{"compound": "BaAl2SnO6", "space_group": "I-42m, tetragonal", "method": "GGA-PBEsol", "volume of the unit cell (Z = 2) [Å³]": 219.3}
{"compound": "Pb2Nb2O7", "space_group": "C2/m", "method": "GGA-PBEsol", "volume of the conventional unit cell [Å³]": 325.2, "number of atoms in the cell": 22}
{"compound": "Ba4Bi3", "space_group": "I-43d, cubic", "method": "r2SCAN meta-GGA", "unit-cell volume [Å³]": 1218, "number of atoms in the cell": 28}
{"compound": "Ti3W4B8", "space_group": "Imm2, orthorhombic", "method": "r2SCAN meta-GGA", "conventional cell volume (Z = 2) [Å³]": 297.3}
{"compound": "HfTiNb2C4", "space_group": "P2/m", "method": "r2SCAN meta-GGA", "unit-cell volume [Å³]": 90.32, "number of atoms in the cell": 8}
{"compound": "ordered Cd0.2Hg0.6Zn0.2Te", "space_group": "R3m, rhombohedral", "method": "PET-OMAD-S (machine-learned potential)", "unit cell volume (hexagonal axes, 30 atoms) [Å³]": 996.6}
{"compound": "Pt3NiGe2Si2", "space_group": "Pm, monoclinic", "method": "GGA-PBEsol", "cell volume V [Å³]": 117.9, "number of atoms in the cell": 8, "volume per atom [Å³]": 14.74}
{"compound": "KAgSe", "space_group": "P4/nmm, tetragonal", "method": "r2SCAN+rVV10", "unit cell volume (6 atoms) [Å³]": 152.3}